{"compound": "Sc₂ZrRu₃Si₃ (scandium zirconium ruthenium silicide)", "space_group": "Amm2", "method": "mBEEF", "unit cell volume [Å³]": 277.5, "number of formula units Z": 2, "volume per atom [Å³]": 15.42}
{"compound": "Ga₃BP₄", "space_group": "R3m", "method": "GFN1-xTB (tight binding)", "unit cell volume (hexagonal axes) [Å³]": 478.9, "number of atoms in the cell": 24, "volume per atom [Å³]": 19.95}
{"compound": "wurtzite GaSb", "method": "SevenNet-l3i5 (machine-learned potential)", "unit cell volume (Z = 2) [Å³]": 119.1}
{"compound": "Ru3PtGa4", "space_group": "R-3m", "method": "GGA-PBEsol", "unit cell volume (hexagonal axes) [Å³]": 325.5, "number of atoms in the cell": 24, "volume per atom [Å³]": 13.56}
{"compound": "Ba₃RhO₆ (barium rhodium oxide)", "space_group": "C2/m", "method": "HSE12s", "remark": "not the ground state", "unit cell volume (20 atoms) [Å³]": 326.9}
{"compound": "Zr₂HfC₃ (zirconium hafnium carbide)", "space_group": "P-3m1", "method": "r²SCAN", "unit cell volume [Å³]": 77.28, "number of formula units Z": 1}
{"compound": "Ca₂TiPbO₆ (calcium titanium lead oxide)", "space_group": "Fm-3m", "method": "SCAN", "unit cell volume [Å³]": 524.9, "number of atoms in the cell": 40}
{"compound": "Cu₃Ga₃SeS₅", "space_group": "P31m", "method": "GGA-PBEsol", "unit cell volume (Z = 1) [Å³]": 205.7}
{"compound": "intermetallic PtPdAgGa", "space_group": "Cmm2", "method": "PET-MAD-S 1.6 (machine-learned potential)", "unit cell volume [Å³]": 122.7, "number of atoms in the cell": 8}
{"compound": "BaSi₃ (barium silicide)", "space_group": "I4/mmm", "method": "GGA-PBE", "unit cell volume (Z = 8) [Å³]": 707.5}
{"compound": "TiP", "space_group": "I41md", "method": "r²SCAN", "unit cell volume (8 atoms) [Å³]": 125.2}
{"compound": "SrMoO₃ (strontium molybdenum oxide)", "space_group": "Imma", "method": "GGA-PBEsol", "unit cell volume [Å³]": 246.5, "number of atoms in the cell": 20}
{"compound": "AgIO₃", "space_group": "Pca2₁", "method": "GGA-PBE", "unit cell volume [Å³]": 672.4, "number of formula units Z": 8, "volume per atom [Å³]": 16.81}
{"compound": "intermetallic TiCu₄Al₃", "space_group": "P4/mmm", "method": "PET-OMat-S (machine-learned potential)", "unit cell volume (Z = 1) [Å³]": 108.1}
{"compound": "Cs3PSe4", "space_group": "Pnma", "method": "r2SCAN+rVV10", "unit cell volume (Z = 4) [Å³]": 1171}
{"compound": "Zr3PtAl2N", "space_group": "Fd-3m", "method": "GGA-PBEsol", "unit cell volume [Å³]": 1760, "number of formula units Z": 16}
{"compound": "ordered Hg₀.₈Cd₀.₂Te₀.₂S₀.₈", "space_group": "I-4", "method": "r2SCAN+rVV10", "unit cell volume [Å³]": 541.2, "number of atoms in the cell": 20}
{"compound": "intermetallic MgRhCu₂", "space_group": "I4/mmm", "method": "HISS+SOC", "unit cell volume (Z = 2) [Å³]": 108.8}
{"compound": "intermetallic Ta₆WPd", "space_group": "I4/mmm", "method": "GGA-PBEsol", "unit cell volume [Å³]": 271.7, "number of formula units Z": 2, "volume per atom [Å³]": 16.98}
{"compound": "Y₃Pb₂Si₂ (yttrium lead silicide)", "space_group": "P-1", "method": "GGA-PBEsol", "unit cell volume (Z = 1) [Å³]": 167.2}
{"compound": "RbNa₂ZrF₈ (rubidium sodium zirconium fluoride)", "space_group": "P2/m", "method": "r²SCAN", "unit cell volume [Å³]": 198.6, "number of formula units Z": 1}
{"compound": "Sc₃Hf₃MnSe₂ (scandium hafnium manganese selenide)", "space_group": "P-62m", "method": "r2SCAN+rVV10", "unit cell volume (Z = 1) [Å³]": 171.8}
{"compound": "TiWMoAl", "space_group": "F-43m", "method": "EAM (force field)", "unit cell volume (16 atoms) [Å³]": 271.4, "volume per atom [Å³]": 16.96}
{"compound": "intermetallic Ni₈Sn", "space_group": "I4/mmm", "method": "HSE03", "remark": "doubtful: it relaxed to a cell whose proportions differ from the given one's by over 8%", "unit cell volume [Å³]": 216.9, "number of atoms in the cell": 18}
{"compound": "intermetallic Fe₂CoPt₄Cu", "space_group": "P4mm", "method": "r²SCAN", "unit cell volume [Å³]": 109.2, "number of formula units Z": 1}
{"compound": "Mg4SSe3", "space_group": "Pm", "method": "GGA-PBEsol", "unit cell volume [Å³]": 201.4, "number of formula units Z": 1, "volume per atom [Å³]": 25.18}
{"compound": "InCu₂SbO₆", "space_group": "R3", "method": "PET-OMat-S (machine-learned potential)", "unit cell volume (hexagonal axes, 30 atoms) [Å³]": 348.0}
{"compound": "wurtzite BeO", "method": "vdW-DF3-opt2", "unit cell volume [Å³]": 27.81, "number of atoms in the cell": 4}
{"compound": "CaSr₃S₄ (calcium strontium sulfide)", "space_group": "P4/mmm", "method": "GGA-PBEsol", "unit cell volume [Å³]": 204.8, "number of formula units Z": 1, "volume per atom [Å³]": 25.61}
{"compound": "MgYPdCu", "space_group": "F-43m", "method": "MS2", "unit cell volume (16 atoms) [Å³]": 294.7}
{"compound": "K₂LiSb (potassium lithium antimonide)", "space_group": "R3m", "method": "r²SCAN", "remark": "doubtful: two programs disagree under PBEsol", "unit cell volume (hexagonal axes) [Å³]": 402.4, "number of formula units Z": 3}
{"compound": "CsRb2MnH6", "space_group": "Fm-3m", "method": "r²SCAN", "unit cell volume (40 atoms) [Å³]": 706.4}